First-principles data

LuPa₂O₆ in Immm by HSE06 hybrid DFT => computed band gap 0.0 eV